Computed values

lanthanum titanium iron oxide (LaTi$_{2}$FeO$_{6}$) in #146, neutral Ti-on-La antisite defect, pure-element reservoirs, 40-atom supercell | BEEF-vdW (remark: doubtful: it includes the strain energy of another functional's geometry) | E$_{f}$: 2.19 eV
magnesium zinc oxide (MgZn$_{5}$O$_{6}$) in #3, neutral Zn monovacancy (site 3 of 3), pure-element reservoirs, 24-atom supercell | DFT-PBEsol (remark: doubtful: it relaxed to a cell whose proportions differ from the given one's by over 8%) | E$_{f}$: 5.59 eV